Computed values

With r2SCAN+U, we obtain for CoPO4 in No. 82 a net magnetic moment of 0.00 μB per formula unit.

With r²SCAN, we obtain for KZnP in No. 194 a magnetic moment of 0.00 μB/formula unit.